| Formula | Symmetry | System | Theory | Remark | Electronic heat capacity coefficient [mJ/(mol K²)] |
|---|---|---|---|---|---|
| Zr-Sn-Fe-Co compound Zr2Sn2FeCo | P4212 | - | PBEsol+DMFT | - | 34.212 |
| Zn3CoN (zinc cobalt nitride) | P4/mmm | under uniaxial strain of +2% in the [001] direction, other dimensions fixed | PBEsol+DMFT | - | 11.140 |
| HfNbS2Te2 | P2/m | sheet, 1 layer | PBEsol+DMFT | - | 13.422 |
| Sc3CoAl3Ge2 (scandium cobalt aluminum germanide) | P-62m | - | PBEsol+DMFT | - | 7.542 |
| Zr4CoPdP2 (zirconium cobalt palladium phosphide) | Pm | - | PBEsol+DMFT | - | 13.736 |
| Fe-Sn compound Fe3Sn2 | R-3m | -3% biaxial strain parallel to (0001) | PBEsol+DMFT | - | 113.45 |
| TiFeCoSi (titanium iron cobalt silicide) | F-43m | (001) plane strained biaxially by +1.5%, remaining dimensions unchanged | PBEsol+DMFT | - | 24.540 |
| Ti-Mn-Mo compound TiMn4Mo5 | P4/mmm | - | PBEsol+DMFT | doubtful: the result may owe much to the strain of another method's geometry | 120.8 |
| TaTiSi (tantalum titanium silicide) | Fmmm | - | PBEsol+DMFT | - | 4.827 |
| Cr-Ru-Ir-Ga compound CrRuIrGa | F-43m | (110) surface, film 4.2 angstroms in thickness | PBEsol+DMFT | not the ground state | 13.552 |
| Rh2Cu3Ni3Pd4 | I4/mmm | - | PBEsol+DMFT | - | 83.32 |
| TiNbO4 | I-4m2 | +1% uniaxial strain along [001] | PBEsol+DMFT | - | 92.10 |
| Co2S (cobalt sulfide) | Cmcm | applied [001]–[100] shear of +3% | PBEsol+DMFT | - | 9.000 |
| TiAlSi (titanium aluminum silicide) | Cmcm | - | PBEsol+DMFT | - | 4.083 |
| Sr2Cu3O5 (strontium copper oxide) | Cmmm | [100] axis strained uniaxially by -1.6% | PBEsol+DMFT | - | 9.75 |
| Co-Ir-Ni-Ga compound Co2IrNi3Ga2 | P-4m2 | - | PBEsol+DMFT | - | 92.96 |
| Nb6CN2 | P312 | - | PBEsol+DMFT | - | 7.704 |
| ZrMnGe (zirconium manganese germanide) | - | slab model of the (001) surface, thickness: approx. 14 Å, indexing: ordered cell, substitution: Ta for outermost Zr | PBEsol+DMFT | - | 9.429 |
| V3Fe4 | I4/mmm | +2% biaxial strain in the (001) plane | PBEsol+DMFT | - | 119.70 |
| Rh-Cu-Al compound RhCu2Al4 | I4/mmm | - | PBEsol+DMFT | - | 4.725 |
| ZrNbNiP (zirconium niobium nickel phosphide) | P21/m | - | PBEsol+DMFT | - | 9.400 |
| TaMo2N (tantalum molybdenum nitride) | C2/m | - | PBEsol+DMFT | - | 5.488 |
| ZrFeSi (zirconium iron silicide) | P4/nmm | - | PBEsol+DMFT | - | 4.047 |
| D022 VPd3 | - | +2% biaxial strain parallel to (001) | PBEsol+DMFT | - | 17.948 |